When lithium manganese copper phosphide (Li2Mn3CuP3) (No. 129) is calculated with r²SCAN, the cell volume V is 277.7 Å³ and the number of formula units Z is 2.